With r2SCAN meta-GGA, we obtain for La2Co2Rh3B4 [Fmmm] a magnitude of the Co quadrupole coupling constant of 22.0 MHz, a highest ν_NQR(Co) of 4.64 MHz, an EFG tensor eigenvalue Vzz for B of 0.52 ×10²¹ V/m², a quadrupole asymmetry parameter for boron of 0.18, a magnitude of the B quadrupole coupling constant of 0.507 MHz and a highest ν_NQR(B) of 0.255 MHz.
With r2SCAN+U, we obtain for RbNpO2(NO3)3 [R-3c, no. 167] a magnitude of the N quadrupole coupling constant of 0.382 MHz and a highest ν_NQR(N) of 0.332 MHz.
With r2SCAN meta-GGA, we obtain for CaGe [Cmcm] a magnitude of the Ge quadrupole coupling constant of 55.1 MHz and a highest ν_NQR(Ge) of 8.90 MHz.
With r2SCAN meta-GGA, we obtain for UMn2Ge2 [I4/mmm] a magnitude of the Ge quadrupole coupling constant of 46.4 MHz and a highest ν_NQR(Ge) of 7.72 MHz.
Calculations on ZrTaMo [Imma, no. 74] with r2SCAN meta-GGA yield a magnitude of the Ta quadrupole coupling constant of 470 MHz, a highest ν_NQR(Ta) of 94.4 MHz, an EFG tensor eigenvalue Vzz for Mo of 4.53 ×10²¹ V/m², a quadrupole asymmetry parameter for molybdenum of 0.36, a magnitude of the Mo quadrupole coupling constant of 2.41 MHz and a highest ν_NQR(Mo) of 0.705 MHz.
With r2SCAN meta-GGA, we obtain for KBi3O4Cl2 [Amm2, no. 38] a magnitude of the O quadrupole coupling constant of 4.78 MHz and a highest ν_NQR(O) of 1.42 MHz.
Calculations on BaGa2Te2S2 [Cccm] with r2SCAN+rVV10 yield a magnitude of the Ga quadrupole coupling constant of 10.4 MHz, a highest ν_NQR(Ga) of 5.63 MHz, an EFG tensor eigenvalue Vzz for Te of -34.7 ×10²¹ V/m², a quadrupole asymmetry parameter for tellurium of 0.72, an EFG tensor eigenvalue Vzz for S of -9.48 ×10²¹ V/m² and a quadrupole asymmetry parameter for sulfur of 0.44.
With r2SCAN meta-GGA, we obtain for ordered CaTa0.5Nb0.5N2 [P2/m, no. 10] a magnitude of the Nb quadrupole coupling constant of 20.7 MHz and a highest ν_NQR(Nb) of 3.45 MHz.